Y2Cr2S5 (P21/m) by r2SCAN+rVV10 => cell volume V (Z = 2) 362.7 Å³
chalcopyrite CGSe by r²SCAN => volume of the unit cell (16 atoms) 348.8 Å³
Sc4Ag3Zn (No. 123) by r²SCAN => unit cell volume 156.4 Å³, number of formula units Z 1, volume per atom 19.55 Å³
β-elemental tin (No. 141) by GFN1-xTB (tight binding) => unit cell volume (4 atoms) 88.91 Å³, volume per atom 22.23 Å³
Ge2W (No. 139) by HISS => unit cell volume 88.26 Å³, number of formula units Z 2, volume per atom 14.71 Å³
K3Cr(O2)4 (potassium peroxychromate) (No. 121) by r²SCAN => cell volume V (Z = 2) 338.6 Å³
Zn3Be2O5 (No. 4) by r²SCAN => unit-cell volume 190.2 Å³, number of formula units Z 2
IrPt4Ni3 (I4/mmm) by MACE-MPA-0 (machine-learned potential) => unit cell volume 222.0 Å³, number of atoms in the cell 16, volume per atom 13.88 Å³